Task: estimate the r2SCAN+rVV10 result for Sr2LaAgTe4 [P2/m, monoclinic].
Answer: hull distance 107 meV/atom, E_coh 4.19 eV per atom, mass density 5.64 g/cm3 and E_form (SOC) -1.522 eV per atom